First-principles data

* triclinic BaTi₆O₁₃ (barium hexatitanate) in P1̄, No. 2, Al_Ti defect: the study of a defect in DD-RSH-CAM (with r2SCAN's lattice and size correction) E_C − E_D (DD-RSH-CAM) 3.33 eV, DD-RSH-CAM acceptor transition level of the defect relative to the valence band maximum 2.09 eV, DD-RSH-CAM energy separation between the deepest defect level and the nearer of the VBM and CBM 2.09 eV
* B-Ta2O5 in C2/c, interstitial Ta: the study of a defect in DD-RSH-CAM (with r2SCAN's lattice and size correction) E_C − E_D (DD-RSH-CAM) 0.86 eV, DD-RSH-CAM acceptor transition level of the defect relative to the valence band maximum 4.85 eV, DD-RSH-CAM energy separation between the deepest defect level and the nearer of the VBM and CBM 1.47 eV